formula; space group; functional; spin magnetisation [T]
Ni2PdCu3; R-3m, rhombohedral; r2SCAN + spin-orbit coupling; 0.22
TaNi4Pd; F-43m, cubic; r2SCAN + spin-orbit coupling; 0.12
AgMn2S4; Fd-3m, cubic; r2SCAN + spin-orbit coupling; 0.61
C12H12GdNaO12; C2221; r2SCAN + spin-orbit coupling; 0.21